orthorhombic ordered LaCuAl2.5Ga0.5 [Amm2] | r²SCAN | avg. distance from Al to its 4 NNs: 2.599 Å